DFT results

La₂Ir₃ZnP₄ (space group P-4m2) by r2SCAN → states at Fermi level with spin-orbit coupling 0.33 per eV per atom, cohesive energy with spin-orbit coupling 5.23 eV/atom
Y₂Au₂Zn₃ (space group C2/m) by r2SCAN → states at Fermi level with spin-orbit coupling 0.43 per eV per atom
VFe₄Au (space group F-43m) by r2SCAN → states at Fermi level with spin-orbit coupling 0.65 per eV per atom
Ca₂PtIn (space group P4/mmm) by r2SCAN → states at Fermi level with spin-orbit coupling 0.46 per eV per atom
Nb₂V₂W₃ (space group C2/m) by r2SCAN → states at Fermi level with spin-orbit coupling 0.90 per eV per atom, cohesive energy with spin-orbit coupling 6.40 eV/atom
Ti₄AuPN₂ (space group P-6m2) by r2SCAN → states at Fermi level with spin-orbit coupling 0.29 per eV per atom
Ta3NiRu2 (space group Cmmm) by r2SCAN → states at Fermi level with spin-orbit coupling 0.55 per eV per atom, cohesive energy with spin-orbit coupling 6.86 eV/atom
CaIrBN (space group P4/nmm) by r2SCAN → states at Fermi level with spin-orbit coupling 0.38 per eV per atom, cohesive energy with spin-orbit coupling 5.83 eV/atom
CaYAu₄ (space group Amm2) by r2SCAN → states at Fermi level with spin-orbit coupling 0.51 per eV per atom
Mg₁₆HfAl₁₂ (space group R3m) by r2SCAN → states at Fermi level with spin-orbit coupling 0.37 per eV per atom, cohesive energy with spin-orbit coupling 2.67 eV/atom
K3As2Te4 (space group C2/c) by r²SCAN+rVV10 → states at Fermi level with spin-orbit coupling 0.35 per eV per atom
BaPtSn (space group P2₁3) by r2SCAN → states at Fermi level with spin-orbit coupling 0.20 per eV per atom
GaSnO₂ (space group R-3m) by r2SCAN → states at Fermi level with spin-orbit coupling 0.10 per eV per atom
Ba₂IrSnN (space group P4/mmm) by r²SCAN+rVV10 → states at Fermi level with spin-orbit coupling 0.66 per eV per atom
Y₆CP₂Te₃ (space group C2/m) by r2SCAN → states at Fermi level with spin-orbit coupling 0.33 per eV per atom
Hf₂Ti₄Ga₃N₃ (space group C2/c) by r2SCAN → states at Fermi level with spin-orbit coupling 0.37 per eV per atom